Simulation summary

Formula & Space group & expt. & Method & Remark & Compression modulus [GPa] \\
\hline
Y2MgNi3Ge4 & P-4m2 & - & r2SCAN meta-GGA & - & 112 \\
Cu2In2SiS6 & Cc & - & r²SCAN+rVV10 & - & 51 \\
Mn3Ti3Sb2O16 & P1 & - & r²SCAN+U & - & 131 \\
BaCaAg2P2 & P-3m1 & - & r2SCAN meta-GGA & - & 62 \\
InZr2S4 & P2/m & - & r2SCAN meta-GGA & - & 36 \\
CsHg & P-1 & - & r2SCAN meta-GGA & - & 7 \\
CoNi4Ru & C2/m & - & r2SCAN meta-GGA & - & 223 \\
Fe6Co5Ni & Immm & - & MACE-MPA-0 (machine-learned potential) & - & 201 \\
PbMgO3 & R3c & - & r2SCAN meta-GGA & - & 135 \\
Hf2Nb2CN & Cmmm & - & PET-OMAD-S (machine-learned potential) & - & 208 \\
Gd3(SeO3)4F & P63mc & - & r2SCAN meta-GGA & - & 53 \\
UAs & P63/mmc & UAs (6-coordinated, Fm-3m): bulk modulus 100.7 GPa & r2SCAN meta-GGA & doubtful & 59 \\
monoclinic LiV2(PO4)3 & - & - & r²SCAN+U & - & 76 \\
Cu2NiSiS4 & I-42m & - & SevenNet-l3i5 (machine-learned potential) & not the ground state & 84 \\
Ba2TbInSe5 & Cmc21 & - & r²SCAN+rVV10 & - & 41 \\
Cd4SSe2Te & Cmmm & - & SevenNet-l3i5 (machine-learned potential) & - & 59 \\
Y3Pd2Zn4 & C2/m & - & r2SCAN meta-GGA & - & 80 \\
NbIrGe & P-42m & - & DFT (PBEsol) & - & 190 \\
HoCuSi & P63/mmc & - & r2SCAN meta-GGA & - & 104 \\
B5N3As2 & Imm2 & - & r2SCAN meta-GGA & - & 216 \\
HfNbInAl & P4mm & - & PET-OMat-S (machine-learned potential) & - & 120 \\
PbSi3Ge4 & R3m & - & PET-OMAD-S (machine-learned potential) & - & 64 \\